First-principles data

## Cu3AlGa2S6 [C2/m]
r2SCAN+rVV10 results
remark: doubtful: it includes the strain energy of another functional's geometry
energy of mixing ΔE_mix (reference states: CuGaS2 and CuAlS2, both in space group R-3m): 1.359 meV per atom